Calculated properties

Task: estimate the r²SCAN result for Ti2CrMnIr2Al2 (P-4m2).
Answer: minimum titanium–iridium bond distance d_min 2.57 Å, minimum titanium–manganese bond distance d_min 2.57 Å, minimum iridium–aluminum bond distance d_min 2.59 Å, minimum manganese–aluminum bond distance d_min 2.59 Å and minimum chromium–aluminum bond distance d_min 2.65 Å

Task: estimate the r2SCAN+U+rVV10 result for MnZrF6 (C2/m).
Answer: minimum zirconium–fluorine bond distance d_min 2.01 Å and minimum manganese–fluorine bond distance d_min 2.06 Å

Q: What does r²SCAN give for Cu2VO4(OH) (P2_12_12_1)?
A: The minimum oxygen–hydrogen bond distance d_min is 0.97 Å, the minimum vanadium–oxygen bond distance d_min is 1.66 Å and the minimum copper–oxygen bond distance d_min is 1.87 Å.

Q: What does r²SCAN give for BaGa2O4 (Ama2)?
A: The minimum gallium–oxygen bond distance d_min is 1.84 Å and the minimum barium–oxygen bond distance d_min is 2.68 Å.